Zr₃Sn (Pm3̄m, #221), arsenic replacing tin, 1 out of 8 by DFT-PBEsol => density of states N(E) averaged over approximately EF ± 0.4 eV 1.137 states/eV per atom